Computed values

Crystal  Symmetry  Functional  Unit cell volume (Z = 4) [Å³]  Volume per atom [Å³]
Cs3VSe4  Pnma  r²SCAN+rVV10  1183  36.97